Computed values

LiBa2Fe2N3 [C2/c] by r2SCAN and HSE06 -> strongest infrared line 572 cm-1, strongest infrared line's intensity 1575 km/mol, total infrared intensity 4956 km/mol, highest polar longitudinal frequency 647 cm-1
Ca3GeSe4 [Pmm2, #25] by r2SCAN+rVV10 and r2SCAN -> strongest infrared line 198 cm-1, strongest infrared line's intensity 581 km/mol, total infrared intensity 2934 km/mol, highest polar longitudinal frequency 256 cm-1
WIn6O12 [R-3, #148] by r2SCAN -> strongest infrared line 300 cm-1, strongest infrared line's intensity 4322 km/mol, total infrared intensity 18848 km/mol, highest polar longitudinal frequency 698 cm-1
Li2Rb2SiO4 [P-1, #2] by r2SCAN -> strongest infrared line 814 cm-1, strongest infrared line's intensity 611 km/mol, total infrared intensity 4049 km/mol, highest polar longitudinal frequency 996 cm-1
CoP2F12 [P-1, #2] by r2SCAN+U+rVV10 and HSE06 -> strongest infrared line 865 cm-1, strongest infrared line's intensity 965 km/mol, total infrared intensity 5219 km/mol, highest polar longitudinal frequency 982 cm-1
Ge2O7S [Pmn2_1, #31] by r2SCAN+rVV10 and r2SCAN -> strongest infrared line 850 cm-1, strongest infrared line's intensity 991 km/mol, total infrared intensity 5394 km/mol, highest polar longitudinal frequency 1437 cm-1
UOF4 [R3m] by r2SCAN -> strongest infrared line 328 cm-1, strongest infrared line's intensity 604 km/mol, total infrared intensity 2006 km/mol, highest polar longitudinal frequency 924 cm-1
Sn7TiO16 [Immm, #71] by r2SCAN -> strongest infrared line 401 cm-1, strongest infrared line's intensity 6200 km/mol, total infrared intensity 22302 km/mol, highest polar longitudinal frequency 758 cm-1
BaCa2In6O12 [P-6] by r2SCAN -> strongest infrared line 351 cm-1, strongest infrared line's intensity 3398 km/mol, total infrared intensity 14217 km/mol, highest polar longitudinal frequency 618 cm-1
Ba2ZnTe2F2 [P-4m2] by r2SCAN+rVV10 and r2SCAN -> strongest infrared line 207 cm-1, strongest infrared line's intensity 601 km/mol, total infrared intensity 1813 km/mol, highest polar longitudinal frequency 331 cm-1
SnAgF5 [C2/c, #15] by r2SCAN -> strongest infrared line 606 cm-1, strongest infrared line's intensity 298 km/mol, total infrared intensity 1409 km/mol, highest polar longitudinal frequency 652 cm-1
EuNaAsS4 [Ama2, #40] by PBEsol+U -> strongest infrared line 395 cm-1, strongest infrared line's intensity 258 km/mol, total infrared intensity 1633 km/mol, highest polar longitudinal frequency 414 cm-1